First-principles data

r2SCAN run on tetragonal Ga4Ti2Er (I4/mmm, tetragonal) finished: states at the Fermi level per eV per atom of its element (Er 5d) = 0.44, states at the Fermi level per eV per atom of its element (Ti 3d) = 1.06, states at the Fermi level per eV per atom of its element (Ga 4s) = 0.017, states at the Fermi level per eV per atom of its element (Ga 4p) = 0.19
r2SCAN run on tetragonal AgCu2Pd3 (P4/mmm, tetragonal) finished: states at the Fermi level per eV per atom of its element (Pd 4d) = 0.50, states at the Fermi level per eV per atom of its element (Cu 3d) = 0.25, states at the Fermi level per eV per atom of its element (Ag 4d) = 0.063
LDA+SOC run on cubic AlCo3 (Fm-3m, cubic) finished: magnetic moment = 0.9 μB per atom
r2SCAN shifted to the HSE06 gap + spin-orbit coupling run on Mg2AtBr3 (P-3m1) finished: onset of direct absorption at 1 per μm = 4.06 eV, calculated onset above band gap = 0.15 eV, onset of direct absorption at 10 per μm = 5.00 eV, direct absorption at 589 nm = 0.00 per μm, efficiency of an ideal solar cell 0.5 μm thick by direct absorption = 0.0 %
HSE06 run on C18H30CdN4O6S2 (P-1), (001) surface, ending in H over 2 H, OH, H and C2H2, from the bulk band edges finished: surface electron affinity = 2.3 eV
PET-MAD-S 1.6 (machine-learned potential) run on K5LiO2Po (P4/mmm) finished: lowest optical phonon at the zone centre (negative if imaginary) = 71.54 cm⁻¹
SevenNet-0 (machine-learned potential) run on B19 IrW, (010) plane strained biaxially by -0.75% (remark: without LO-TO splitting) finished: highest zone-center phonon = 160 cm⁻¹
r2SCAN+rVV10 run on orthorhombic TiLaAs2 (Pnma, orthorhombic) finished: volume = 23 Å³ per atom
r2SCAN run on cubic W7Ta (Im-3m, cubic), dilute Sn solute (remark: it replaces W; with a chemical potential of 0.0 eV for the replaced atom) finished: heat of solution from its element = 1.82 eV
r2SCAN run on Cu3RuS4 (I-42m) finished: unscreened plasma energy of free electrons = 2.01 eV, least unscreened plasma energy over polarisations = 1.39 eV, lowest plasmon = 20.19 eV, plasmonic quality −ε1/ε2 at 633 nm = 0.62, sunlight absorbed by an opaque piece = 44 %, daylight through a 10 nm film = 37 %
r2SCAN run on SrCaS4 (C2/m) finished: density = 2.815 g/cm³, mean distance to the nearest neighbour = 2.398 Å, lattice constant a = 7.353 Å, lattice constant b = 5.628 Å, lattice constant c = 7.295 Å, β of the conventional cell = 90.40 °
r2SCAN run on hexagonal Fe3Hf2Si (P63/mmc, hexagonal) finished: magnetic moment = 0.7 μB per atom
r2SCAN run on orthorhombic Sr5B3O9F (Pnma, orthorhombic) finished: nearest neighbours (B–O) = 1.37 Å, nearest neighbours (Sr–F) = 2.40 Å, nearest neighbours (Sr–O) = 2.44 Å
r2SCAN run on orthorhombic Al10Si2O19 (Cmc21, orthorhombic) finished: bulk modulus = 167 GPa; vs observed: Al5SiO9.5 (alloy, mullite, Pbam): bulk modulus = 171 GPa (single crystal, 298 K, derived from single-crystal elastic constants, Brillouin spectroscopy)
rMS-RPBEl run on rhombohedral PdBa2S (R-3m, rhombohedral) finished: volume = 35 Å³ per atom
r2SCAN+U run on monoclinic NbU3Rb2O12 (C2/m, monoclinic) finished: electron effective mass = 31.00 electron masses
r2SCAN+rVV10 run on orthorhombic InYSe3(001) surface (Pnma, orthorhombic) finished: surface ionization energy = 5.6 eV
r2SCAN+rVV10 with HSE06 band edges run on tetragonal Ga4Sb3As (I-42m, tetragonal), As self-interstitial (As_{i}) finished: zero phonon line (electron capture at charge 0) = 0.50 eV, relaxation energy (electron capture at charge 0) = 0.29 eV, mean phonon energy (electron capture at charge 0) = 14 meV, lower bound on the Huang Rhys factor (electron capture at charge 0) = 20.1, classical barrier to nonradiative capture (electron capture at charge 0) = 0.04 eV
r2SCAN run on orthorhombic ZnAg3Ca4 (Pmm2, orthorhombic) finished: interband ε2 (3 eV) = 2.9, interband ε2 (5 eV) = 2.7
r2SCAN run on hexagonal V2AsN (P63/mmc, hexagonal) (remark: The state that began with all its spins parallel has moments of quite other sizes, and lies 43 meV per spin above this order in r2SCAN, which is far less than in the model. So its spins don't follow the model, and none of these values can be relied on) finished: mean spins with what they induce (V) = 1.2 μB
r2SCAN run on hexagonal SnSr3O (P63/mmc, hexagonal) finished: volume = 28 Å³ per atom
r2SCAN run on tetragonal Ga5P2AsSb2 (I-4m2, tetragonal), (001) in-plane biaxial strain of -3%, no out-of-plane cell relaxation finished: mean distance to the nearest neighbour = 2.424 Å, shortest distance from Sb to its first shell of neighbours = 2.545 Å, longest distance from Sb to its first shell of neighbours = 2.554 Å
r2SCAN+DMFT at 600 K with a fixed double counting run on cubic Co4MnNb (F-43m, cubic) finished: daylight transmittance of a metal's 10 nm film by DMFT = 15 %, paramagnet's gap in DMFT's optics = 0.0 eV, weight of the conductivity under 0.5 eV by DMFT, as a share of the bands' = 68 %, absorption coefficient at 5000 nm by DMFT = 28.9 per μm, reflectance at 5000 nm by DMFT = 84 %, solar absorptance of a flat surface by DMFT = 32.8 %
PET-MAD-S 1.6 (machine-learned potential) run on InGa3Al4N8 (P3m1), +2.25% uniaxial strain along [0001], other dimensions held finished: energy relative to the unstrained cell = 6.705 meV/atom, uniaxial stress, positive in tension = 8.281 GPa